DFT results

Q: What does PBEsol+DMFT give for intermetallic CoRh2Pd2 [I4/mmm]?
A: The electronic heat capacity coefficient γ is 53.25 mJ/(mol K²).

Q: What does PBEsol+DMFT give for PdPt5AlIn [Immm]?
A: The electronic heat capacity coefficient γ is 14.360 mJ/(mol K²).

Task: estimate the PBEsol+DMFT result for the vanadium silver silicide VAgSi2 [P4/mmm].
Answer: electronic heat capacity coefficient γ 6.472 mJ/(mol K²)

Q: What does PBEsol+DMFT give for intermetallic Mn3Ir [I4/mmm]?
A: The electronic heat capacity coefficient γ is 33.892 mJ/(mol K²).